{"formula": "CoGa5Ti", "sg": "P4/mmm, no. 123", "xc": "DFT (r2SCAN)", "volume of the conventional unit cell (7 atoms) [Å³]": 104.4}
{"formula": "tantalum(V) chloride (TaCl5)", "sg": "C2/m, no. 12", "xc": "r²SCAN+D3", "conventional cell volume (Z = 12) [Å³]": 1917, "volume per atom [Å³]": 26.62}
{"formula": "anatase hafnium dioxide", "xc": "MACE-MPA-0+D3(BJ) (machine-learned potential)", "volume of the unit cell [Å³]": 168.6, "number of formula units Z": 4}
{"formula": "Co2In2PtSc5", "sg": "P4/mbm, no. 127", "xc": "DFT (r2SCAN)", "cell volume (Z = 2) [Å³]": 382.0, "volume per atom [Å³]": 19.10}